DFT results

Calculations on Ti2CoH2 in I4/mmm with r2SCAN yield a calculated density of 5.414 g/cm3, a mean nearest-neighbor separation of 2.048 Å, a unit cell dimension a of 2.968 Å, a lattice parameter c of 10.91 Å and a ⟨d⟩ from the Co site to its 8 NNs of 2.593 Å.

Calculations on Zn2GaSbO6 in R3 (300 K) with r2SCAN yield an a-axis lattice thermal conductivity of a single 100 nm grain of 4.3 W/m-K, a lattice contribution to the thermal conductivity along b within one grain of size 100 nm of 4.3 W/m-K and an intragranular κ_lat along the c axis (grain size 100 nm) of 4.2 W/m-K.

With r²SCAN + spin-orbit coupling, we obtain for holes in monoclinic Cu2SiS3 in Cc (remark: The undoped crystal's own electrons and holes change the coefficient by 10 μV/K or more up to 10¹⁹ per cm³ at 900 K, and the second set's often at heavier doping and lower temperature too. Those values hang on the gap, and on giving electrons and holes the same relaxation time. r2SCAN usually makes a gap too narrow. HSE06 gives these bands a gap of 1.75 eV) a Seebeck coefficient S at T = 900 K and doping concentration 1e+18 cm⁻³ of 240 μV/K, a Seebeck coefficient S at T = 900 K and doping concentration 1e+19 cm⁻³ of 522 μV/K, a Seebeck coefficient S at T = 900 K and doping concentration 1e+20 cm⁻³ of 341 μV/K and a Seebeck coefficient S at T = 900 K and doping concentration 1e+21 cm⁻³ of 177 μV/K.

With r2SCAN, we obtain for the Fe-Ag-Al compound Fe2AgAl3 in P4/mmm a C11 of 197 GPa, a C12 of 82.8 GPa, a C13 of 87.1 GPa, a C33 of 151 GPa, a C44 of 88.7 GPa and a C66 of 101 GPa.

Calculations on the barium palladium vanadium oxide BaPdV2O8 in P-3 with r2SCAN yield a Froehlich coupling parameter of the electron polaron of 4.47, an electron-polaron binding energy Eb of 230 meV, a hole Fröhlich parameter αh of 3.23, a polaron binding energy for holes of 166 meV, a h⁺ polaron eff. mass of 5.8 m₀ and an average energy of the polar longitudinal-optic modes of 49 meV.

With B3LYP, we obtain for L12 CoPt3 a spin moment of cobalt of 2.44 μB and a spin moment of platinum of 0.41 μB. When CoPt3 (Pm-3m) is measured, the ordered moment is 1.64 μB (Cu3Au type, for Co, atomically ordered) and the ordered moment is 0.26 μB (L1_2 ordered, for Pt, bulk, chemically ordered, polarized neutron scattering).

With r2SCAN, we obtain for the Fe-Ni-Ir-Ga compound FeNiIrGa in F-43m a spontaneous magnetization of 0.92 T and a P(EF) of -58 %.

Calculations on the Pt-Ag-Au compound Pt2Ag2Au3 in C2/m with r2SCAN yield an unscreened Drude plasma frequency ħω_p of 5.50 eV, a lowest principal unscreened plasma frequency of 5.21 eV, a ħω of the lowest plasmon of 22.87 eV, a LSPR quality factor −ε′/ε″ (λ = 633 nm) of 0.42, an opaque-surface solar absorptance α_sol of 34 % and a VLT (10 nm film) of 25 %.